Calculations on monoclinic MnOHBr (space group C2/m) with r2SCAN+U+rVV10 shifted to the HSE06 gap yield a long-wavelength refractive index of 1.86, a high-frequency dielectric constant of 3.47, a real refractive index (589 nm) of 1.90, a birefringence Δn at long wavelengths of 0.028, a birefringence at 589 nm of 0.032 and an Abbe number of 35.

Calculations on anti-Ruddlesden–Popper Ca4As2O (space group I4/mmm) with r²SCAN yield a bulk modulus of 62 GPa.

With r²SCAN, we obtain for orthorhombic AlCuCa2 (space group Amm2) a minimum copper–aluminum bond distance d_min of 2.42 Å, a minimum calcium–aluminum bond distance d_min of 3.11 Å and a minimum calcium–copper bond distance d_min of 3.14 Å.

With r²SCAN, we obtain for α-MnSe (space group Fm-3m) a density of states effective mass for electrons of 2.5 m_e, a N_C (300 K) of 1e+20 cm⁻³, a gap to the next-higher conduction band in the same spin channel of 0.38 eV, an effective mass of a hole (m*_h) of 0.37 m_e, an effective hole mass for density of states calculations of 0.82 m_e and a N_v at 300 K of 1.9e+19 cm⁻³.

Calculations on the interface between Er and InP(001) with r2SCAN with HSE06 band edges (remark: this method failed a lab check: a barrier's change between two contacts on one III–V crystal; this method failed a lab check: a barrier's change between two nitrides or other such compounds on Si or Ge; 4f levels left out) yield an electron Schottky barrier of -0.02 eV and a hole Schottky barrier of 1.36 eV.

With r2SCAN+rVV10, we obtain for triclinic C26H28CoN2O10 (space group P-1) an E above hull of 168 meV atom⁻¹, a cohesive energy of 4.98 eV/atom and a ρ_calc of 1.69 g/cc.

With MACE-MPA-0 (machine-learned potential), we obtain for trigonal Al3Cu2Ir (space group P-3m1) a lowest q = 0 optical phonon frequency ν_opt (minus sign if imaginary) of 85.15 1/cm.

Calculations on orthorhombic Co2CuAgF8 (space group Cmmm) with HSE06 yield a maximum magnitude of the atomic-sphere moment μ(Co) of 2.69 Bohr magnetons, a maximum magnitude of the atomic-sphere moment μ(Cu) of 0.83 Bohr magnetons, a maximum magnitude of the atomic-sphere moment μ(Ag) of 0.57 Bohr magnetons and a maximum magnitude of the atomic-sphere moment μ(F) of 0.14 Bohr magnetons.

With r2SCAN+rVV10, we obtain for triclinic MnCs4As2S8 (space group P-1) a per-atom electron population of the occupied As(4p) states of 2.8, a per-atom electron population of the occupied S(3p) states of 4.8 and a barycentre of the filled part of the S 3p band referenced to the valence band edge E_v of -2.29 eV.

Calculations on tetragonal Sn2Ru4FeMn (space group P4/mmm) with r²SCAN yield a maximum magnetic moment on an individual atom of 3.67 Bohr magnetons, a magnetic polarization J of 0.00 T, an absolute DOS spin polarization at E_F of 0.00 % and an energy by which FM order is favored over the best competing order of -12 meV per magnetic atom.

Calculations on monoclinic NbNCl2 (space group C2/m) with HSE06 yield a calculated lowest direct bandgap of 2.89 eV and a calculated electronic band gap E_g with SOC included of 2.70 eV.

With PBEsol+DMFT, we obtain for hexagonal CrSi2 a calculated E_gap of 0.30 eV. In experiments on it, the band gap is 0.3 eV (approximate).

With r²SCAN, we obtain for Ho2CoC (space group P21/m) a heat of formation of -0.23 eV/atom.

Calculations on monoclinic PtMgGd2O6 (space group P2_1/c) with r²SCAN yield an E above hull of 0.0 meV atom⁻¹, a cohesive energy of 5.97 eV/atom, a ρ_calc of 8.89 g/cc and a heat of formation with spin-orbit effects included of -2.731 eV/atom.

Calculations on tetragonal CuSr2F6 (space group I4/mmm) with r2SCAN+U yield an absolute value of the nuclear quadrupole coupling constant of copper of 139 MHz and a highest Cu NQR frequency of 69.4 MHz.

Calculations on the junction between Ge0.25Si0.75 and Ge0.5Si0.5, coherently strained to (001)-oriented Ge0.5Si0.5 with HSE06+SOC yield a conduction band lineup (Ge0.5Si0.5 measured from Ge0.25Si0.75) of 0.241 eV, a valence band lineup (Ge0.25Si0.75 measured from Ge0.5Si0.5) of -0.142 eV, a calculated bandgap of Ge0.25Si0.75 of 0.869 eV and a calculated bandgap of Ge0.5Si0.5 of 0.968 eV.